Calculated properties

* Rh₂PdPtO₄ (P2/m, no. 10): PBEsol cell volume V 93.89 Å³, number of formula units Z 1
* AlSb (F-43m): PBE conventional cell volume 242.1 Å³, number of atoms in the cell 8
* Rh2CuTi3 (Cmmm): r2SCAN+rVV10 unit-cell volume 173.3 Å³, number of formula units Z 2
* HT-lithium cobalt oxide: HSEsol unit cell volume (hexagonal axes) 92.40 Å³, number of formula units Z 3
* In₃AsSb₂ (I4̄m2, no. 119): PET-MAD-S 1.6 (machine-learned potential) unit cell volume 391.9 Å³, number of atoms in the cell 12
* zinc aluminate spinel: optB88-vdW cell volume V (Z = 8) 548.5 Å³
* SnWO₅ (Pmn2₁, no. 31): PBE unit cell volume (Z = 2) 206.8 Å³
* ZrTc₂Zn (Fm3̄m, no. 225): PBEsol unit-cell volume (Z = 4) 245.3 Å³